Crystal & Symmetry & Method & Result \\
\hline
Na2Mg2Zn15 & R-3m & DFT (r2SCAN) & conventional cell volume (hexagonal axes, Z = 3) 928.5 Å³; volume per atom 16.29 Å³ \\
SrCaNH & Imma & hybrid DFT (HSE06) & conventional cell volume (Z = 8) 574.5 Å³ \\
Rh$_{10}$TiGe$_5$ & Pm & DFT (r2SCAN) & conventional cell volume (16 atoms) 224.8 Å³ \\
body-centered tetragonal ZnO & - & DFT (r2SCAN) & conventional cell volume (8 atoms) 98.72 Å³ \\
CoPtAgCu & Pmm2 & hybrid DFT (HSE06) & conventional cell volume (Z = 1) 58.56 Å³ \\
LaSc$_4$Ga$_5$ & P4/mmm & DFT (r2SCAN) & conventional cell volume (10 atoms) 201.1 Å³ \\
KNaBi$_2$Hf$_4$O$_{12}$ & Pmm2 & SevenNet-l3i5 (machine-learned potential) & conventional cell volume 286.4 Å³; number of formula units Z 1 \\
InGaS$_2$ & P6$_3$mc & r2SCAN+rVV10 & conventional cell volume 191.2 Å³; number of formula units Z 2; volume per atom 23.90 Å³ \\
BiSbTeSe$_2$ & R3m & HSE06+D3 & conventional cell volume (hexagonal axes) 417.6 Å³; number of atoms in the cell 15 \\
NaBa$_4$Sb$_3$O$_{12}$ & Im-3m & r2SCAN0 & conventional cell volume (Z = 2) 558.8 Å³; volume per atom 13.97 Å³ \\
Mn$_2$Fe$_4$CdPb & R-3m & DFT (PBE) & conventional cell volume (hexagonal axes) 346.0 Å³; number of atoms in the cell 24 \\
Sc$_4$AlInN$_6$ & Pm & PET-OMat-S (machine-learned potential) & conventional cell volume 135.6 Å³; number of atoms in the cell 12 \\
Mg$_2$Sc$_2$O$_5$ & P6$_3$/mmc & SCAN & conventional cell volume (18 atoms) 218.9 Å³ \\
MgAl2S4 & Fd-3m & DFT (PBEsol) & conventional cell volume 1047 Å³; number of atoms in the cell 56 \\
Nb$_2$TiC$_3$ & Immm & PET-OMAD-S (machine-learned potential) & conventional cell volume 127.9 Å³; number of formula units Z 2 \\
MoZn$_2$Ga & P4/mmm & DFT (PBEsol) & conventional cell volume (4 atoms) 56.25 Å³; volume per atom 14.06 Å³ \\
CdAlBiTe & Cm & DFT (LDA) & conventional cell volume (Z = 2) 256.1 Å³ \\
RhGeO4 & Cmmm & DFT (r2SCAN) & conventional cell volume 119.3 Å³; number of atoms in the cell 12 \\
Ba2MgZnAs4 & I-4m2 & mBEEF & conventional cell volume 415.1 Å³; number of formula units Z 2; volume per atom 25.94 Å³ \\
NbAs & P6$_3$/mmc & DFT (r2SCAN) & conventional cell volume 71.37 Å³; number of atoms in the cell 4 \\
Ca$_2$AgAl$_2$ & C2/m & DFT (r2SCAN) & conventional cell volume (Z = 4) 495.2 Å³ \\
In$_2$GaP$_2$Sb & P3m1 & DFT (PBEsol) & conventional cell volume (12 atoms) 317.5 Å³ \\
L12 Fe$_3$Ni & - & DFT (PBEsol) & conventional cell volume (Z = 1) 42.92 Å³ \\
C7H3AgN2O6 & No. 14 & r2SCAN+rVV10 & conventional cell volume 784.3 Å³; number of atoms in the cell 76 \\